orthorhombic perovskite ScAlO3, holes | r2SCAN + SOC | Seebeck coefficient at 900 K (doping 1e+18 per cm³): 761 μV/K | Seebeck coefficient at 900 K (doping 1e+19 per cm³): 563 μV/K | Seebeck coefficient at 900 K (doping 1e+20 per cm³): 367 μV/K | Seebeck coefficient at 900 K (doping 1e+21 per cm³): 188 μV/K
C22H26CuF6N6O2Si [P-1] | r2SCAN+rVV10 | mean Bader basin volume (N): 12.4 Å³ | mean Bader basin volume (H): 5.4 Å³ | mean Bader basin volume (Cu): 9.7 Å³ | mean Bader basin volume (Si): 2.3 Å³ | mean Bader basin volume (C): 10.2 Å³ | mean Bader basin volume (O): 15.9 Å³